DFT results

## GeSb2Te4 (GST124) (Pbam, No. 55)
r²SCAN+SOC results
valence spin splitting: 0.00 meV
valence spin splitting coefficient α: 0.00 eV Å
conduction spin splitting: 0.00 meV
conduction spin splitting coefficient α: 0.00 eV Å

## Ac2CuFeO6 (I4/m, No. 87)
r²SCAN+U results
volume: 12 Å³/atom

## CaMg2P2 (P-3m1, No. 164)
PBEsol results
elastic constant C33: 98.98 GPa
elastic constant C44: 48.85 GPa
Poisson's ratio (Hill average): 0.208
longitudinal speed of sound in a polycrystal: 7.058 km/s
transverse speed of sound in a polycrystal: 4.284 km/s
elastic Debye temperature: 510.0 K

## Ba4Pt2Au5 (P2/m, No. 10)
r2SCAN results
formation energy: -0.8 eV/atom

## Ca3Ag2Ge (P-3m1, No. 164)
r2SCAN results
states at the Fermi level per eV per atom of its element (Ca 3d): 0.31
states at the Fermi level per eV per atom of its element (Ag 4d): 0.022
states at the Fermi level per eV per atom of its element (Ge 4s): 0.032
states at the Fermi level per eV per atom of its element (Ge 4p): 0.23

## Cr3Tc2C4 (R3m)
r2SCAN results
phonon-limited resistivity at 300 K along the best direction in r2SCAN, with any correction for spin-orbit coupling: 14.96 μΩ cm

## VMnRuIr (F-43m, No. 216)
r2SCAN results
plasma frequency: 2.50 eV
rms Fermi velocity: 3.46 ×10⁵ m/s
resistivity times mean free path: 28.2 ×10⁻¹⁶ Ω m²

## CaFe6Ge6 (P6/mmm, No. 191), Mo dopant on a Fe site (Mo_Fe), substitution level 1/18
HSE06 results
remark: doubtful: it includes the strain energy of another functional's geometry
substitution energy: -0.8 eV